First-principles data

CrZn₇ (space group Fm3̄m, #225) was studied in DFT (r2SCAN), where its Cr 3d electron count per atom (filled states) equals 5.5, its occupied Cr 3d band centre relative to EF equals -1.97 eV, its Zn 3d electron count per atom (filled states) equals 10 and its occupied Zn 3d band centre relative to EF equals -7.84 eV. Zr₃Cu₄Sn₄ (space group Immm, #71) was studied in DFT (r2SCAN), where its Zr 4d electron count per atom (filled states) equals 3.2, its occupied Zr 4d band centre relative to EF equals -2.28 eV, its Cu 3d electron count per atom (filled states) equals 9.7, its occupied Cu 3d band centre relative to EF equals -3.80 eV, its Sn 5s electron count per atom (filled states) equals 1.4 and its occupied Sn 5s band centre relative to EF equals -8.60 eV. Within DFT (r2SCAN), KIn(BF₄)₂ (space group P3̄, #147) is found to have a B 2p electron count per atom (filled states) of 0.8, a DOS-weighted average of E − E_VBM over occupied B 2p states of -6.37 eV, a F 2p electron count per atom (filled states) of 5.6 and a DOS-weighted average of E − E_VBM over occupied F 2p states of -4.17 eV. Within r2SCAN+rVV10, Rb2CuFeSe4 (space group Fddd) is found to have a Se 4p electron count per atom (filled states) of 4.8 and an occupied Se 4p band centre relative to EF of -2.41 eV. RhSe (space group Cmcm, #63) was studied in r2SCAN+rVV10, where its Rh 4d electron count per atom (filled states) equals 8.1, its occupied Rh 4d band centre relative to EF equals -3.42 eV, its Se 4p electron count per atom (filled states) equals 4.2 and its occupied Se 4p band centre relative to EF equals -5.00 eV. La2RhSn6 (space group Amm2) was studied in DFT (r2SCAN), where its Sn 5s electron count per atom (filled states) equals 1.4, its occupied Sn 5s band centre relative to EF equals -7.19 eV, its Sn 5p electron count per atom (filled states) equals 2.6 and its occupied Sn 5p band centre relative to EF equals -2.46 eV. Within r2SCAN+rVV10, Ba₆Se₃I₂ (space group C2/m, #12) is found to have a Ba 5p electron count per atom (filled states) of 6.0, an occupied Ba 5p band centre relative to EF of -14.87 eV, a Se 4p electron count per atom (filled states) of 5.4, an occupied Se 4p band centre relative to EF of -3.80 eV, an I 5p electron count per atom (filled states) of 5.7 and an occupied I 5p band centre relative to EF of -5.55 eV. Within DFT (r2SCAN), Y5Sc3S8 (space group R-3m) is found to have an Y 4d electron count per atom (filled states) of 2.2, a Sc 3d electron count per atom (filled states) of 1.9, an occupied Sc 3d band centre relative to EF of -3.37 eV, a S 3p electron count per atom (filled states) of 4.7 and an occupied S 3p band centre relative to EF of -5.60 eV. Hf₃V₂Ge₃ (space group P6₃/mcm, #193) was studied in DFT (r2SCAN), where its Ge 4p electron count per atom (filled states) equals 3.1 and its occupied Ge 4p band centre relative to EF equals -3.53 eV. Rb₂KAlH₆ (space group Fm3̄m, #225) was studied in DFT (r2SCAN), where its Rb 4p electron count per atom (filled states) equals 6.0, its DOS-weighted average of E − E_VBM over occupied Rb 4p states equals -10.51 eV, its K 3p electron count per atom (filled states) equals 6.0, its DOS-weighted average of E − E_VBM over occupied K 3p states equals -13.20 eV, its Al 3p electron count per atom (filled states) equals 2.2 and its DOS-weighted average of E − E_VBM over occupied Al 3p states equals -2.16 eV. Within DFT (r2SCAN), NbFe2Pt9 (space group P4/mmm) is found to have a Nb 4d electron count per atom (filled states) of 4.1, an occupied Nb 4d band centre relative to EF of -4.06 eV, a Fe 3d electron count per atom (filled states) of 6.3, an occupied Fe 3d band centre relative to EF of -4.28 eV, a Pt 5d electron count per atom (filled states) of 9.0 and an occupied Pt 5d band centre relative to EF of -3.81 eV. Sc₄Au₂ZnGa (space group R3̄m, #166) was studied in DFT (r2SCAN), where its Ga 4s electron count per atom (filled states) equals 1.3, its occupied Ga 4s band centre relative to EF equals -6.55 eV, its Ga 4p electron count per atom (filled states) equals 2.9 and its occupied Ga 4p band centre relative to EF equals -2.31 eV.